DFT results

We ran r2SCAN+U on Ca6 Co3 O12 Sc1 in C2, monoclinic and found that its minimum Co–O interatomic distance is 1.90 Å, its minimum Sc–O interatomic distance is 2.10 Å and its minimum Ca–O interatomic distance is 2.32 Å.